Ca$_2$SF$_2$ [P-3m1, no. 164]
functional: r²SCAN
effective mass of conduction electrons within the a–b plane: 0.94 m0
conduction-band effective mass along c: 0.49 m0

RbV3O8 [P21/m]
functional: r²SCAN
effective mass of electrons along the crystallographic b axis: 1.9 m0
m$_e$*[100]: 2.5 m0

C$_4$H$_4$N$_4$O$_2$ [Pccn, no. 56]
functional: r²SCAN+rVV10
m$_e$*[100]: 2.7 m0
effective mass of electrons along the crystallographic b axis: 4.0 m0

OsCuKCl$_6$ [C2, no. 5]
functional: r²SCAN+rVV10
electron effective mass m* along a direction tilted 4° from the reciprocal axis a*: 7.4 m0
effective mass m$_n$* for electrons 4° away from the c axis: 12 m0
effective mass of electrons along the crystallographic b axis: 33 m0

MoMgPoO$_6$ [P2$_1$2$_1$2, no. 18]
functional: r²SCAN+rVV10
m$_e$*[100]: 0.97 m0
effective mass of electrons along the crystallographic b axis: 1.3 m0
conduction-band effective mass along c: 12 m0

CoPO$_4$ [Pna2$_1$, no. 33]
functional: r²SCAN+U
m$_e$*[100]: 11 m0
effective mass of electrons along the crystallographic b axis: 11 m0

SrC2-II [C2/c]
functional: r²SCAN
conduction-band effective mass at 33° from the normal to the (001) plane: 0.38 m0
effective mass of electrons along the crystallographic b axis: 0.39 m0
conduction-band effective mass at 33° from the a axis: 1.6 m0

RuGa$_2$Br$_8$ [C2/m, no. 12]
functional: r²SCAN+rVV10
effective mass m$_n$* for electrons 11° away from [101]: 0.70 m0
effective mass of electrons along the crystallographic b axis: 1.5 m0
effective mass m$_n$* for electrons 28° away from [10−1]: 3.4 m0

C$_{12}$H$_{12}$FNO$_3$ [P-1, no. 2]
functional: r²SCAN+rVV10
conduction-band effective mass at 12° from the a axis: 2.4 m0
effective mass of electrons at an angle of 10° to the crystallographic b axis: 5.4 m0
conduction-band effective mass at 3° from the normal to the (001) plane: 44 m0

Hg$_2$PbRb$_2$Se$_4$ [C2/m, no. 12]
functional: r²SCAN+rVV10
effective mass of electrons along the crystallographic b axis: 0.19 m0
conduction-band effective mass at 22° from the normal to the (001) plane: 0.49 m0
electron effective mass along [10−1]: 1.0 m0

CuHf2F11 [C2/c]
functional: r²SCAN
m$_e$*[100]: 2.4 m0
effective mass of electrons along the crystallographic b axis: 6.5 m0
out-of-plane (⊥ ab) electron effective mass m*: 39 m0

CuBiSrS$_3$ [Pnma, no. 62]
functional: r²SCAN
effective mass of electrons along the crystallographic b axis: 0.50 m0
m$_e$*[100]: 0.90 m0
conduction-band effective mass along c: 3.3 m0